{"formula": "trigonal AlGa3N3As", "sg": "P3m1", "xc": "vdW-DF-C09", "cell volume V [Å³]": 110.3, "number of formula units Z": 1}
{"formula": "monoclinic BeNa2K2P2", "sg": "C2/m", "xc": "DFT (r2SCAN)", "conventional cell volume [Å³]": 397.5, "number of atoms in the cell": 14}
{"formula": "CuNiGe3O8", "sg": "Cm", "xc": "r²SCAN+rVV10", "unit cell volume (Z = 2) [Å³]": 263.8, "volume per atom [Å³]": 10.15}
{"formula": "hexagonal Na2Ba2CS", "sg": "P-6m2", "xc": "PET-MAD-S 1.6 (machine-learned potential)", "unit cell volume (6 atoms) [Å³]": 151.1}
{"formula": "tetragonal AlHfY", "sg": "P4/nmm", "xc": "DFT-PBEsol", "unit-cell volume [Å³]": 142.4, "number of atoms in the cell": 6}
{"formula": "orthorhombic CuCo6Ti5", "sg": "Immm", "xc": "hybrid DFT (HSE06)", "cell volume (Z = 2) [Å³]": 296.1, "volume per atom [Å³]": 12.34}
{"formula": "tetragonal AlZn2Ni3", "sg": "P4/mmm", "xc": "DFT (r2SCAN)", "unit cell volume (Z = 1) [Å³]": 69.84, "volume per atom [Å³]": 11.64}
{"formula": "triclinic CuAg2SbO4", "sg": "P1", "xc": "hybrid DFT (HSE06)", "unit cell volume (Z = 1) [Å³]": 122.6}
{"formula": "cubic FeCo2Si", "sg": "Fm-3m", "xc": "optPBE-vdW", "cell volume V (16 atoms) [Å³]": 179.0}
{"formula": "rhombohedral Sb3Ga2As5", "sg": "R3m", "xc": "MACE-MPA-0 (machine-learned potential)", "cell volume (hexagonal axes) [Å³]": 906.8, "number of formula units Z": 3}
{"formula": "monoclinic BiSbSTe2", "sg": "Cm", "xc": "PET-OMat-S (machine-learned potential)", "remark": "doubtful: it relaxed to a cell whose proportions differ from the given one's by over 8%", "cell volume V [Å³]": 650.2, "number of atoms in the cell": 20, "volume per atom [Å³]": 32.51}
{"formula": "GaAlTe2", "sg": "R3m", "xc": "r²SCAN+rVV10", "unit cell volume (hexagonal axes) [Å³]": 368.3, "number of formula units Z": 3, "volume per atom [Å³]": 30.69}
{"formula": "orthorhombic Ca4OS3", "sg": "Pmn21", "xc": "DFT (r2SCAN)", "volume of the unit cell (16 atoms) [Å³]": 402.6}
{"formula": "rhombohedral InBiSb2S6", "sg": "R3m", "xc": "SevenNet-l3i5+D3(BJ) (machine-learned potential)", "cell volume (hexagonal axes) [Å³]": 699.3, "number of formula units Z": 3}
{"formula": "cubic AlCu2Ti", "sg": "Fm-3m", "xc": "EAM (force field)", "cell volume V (Z = 4) [Å³]": 232.1, "volume per atom [Å³]": 14.50}
{"formula": "tetragonal Hf2GeTiO8", "sg": "P-4m2", "xc": "DFT-PBEsol", "unit cell volume (Z = 1) [Å³]": 123.9, "volume per atom [Å³]": 10.33}
{"formula": "tetragonal Mo4Ti", "sg": "I4/m", "xc": "PET-MAD-S 1.6 (machine-learned potential)", "volume of the conventional unit cell [Å³]": 157.9, "number of formula units Z": 2}
{"formula": "orthorhombic AlSnCu", "sg": "Fmmm", "xc": "DFT-PBE", "unit cell volume (24 atoms) [Å³]": 437.2}
{"formula": "PbTiO3", "sg": "I4/mcm", "xc": "MACE-MPA-0 (machine-learned potential)", "cell volume V (20 atoms) [Å³]": 251.1}
{"formula": "cubic NiThH3", "sg": "Pm-3m", "xc": "DFT (r2SCAN)", "conventional cell volume [Å³]": 48.30, "number of atoms in the cell": 5}
{"formula": "cubic Al3InAs4", "sg": "P-43m", "xc": "WC", "volume of the conventional unit cell (8 atoms) [Å³]": 196.0}
{"formula": "MgHgS2", "sg": "R-3m", "xc": "WC", "conventional cell volume (hexagonal axes) [Å³]": 285.8, "number of formula units Z": 3, "volume per atom [Å³]": 23.81}
{"formula": "CuAu-ordered GaInSb2", "xc": "DFT (LDA)", "unit cell volume (4 atoms) [Å³]": 122.9}
{"formula": "distorted inverse spinel lithium copper vanadate", "xc": "B3LYP", "conventional cell volume (28 atoms) [Å³]": 301.8, "volume per atom [Å³]": 10.78}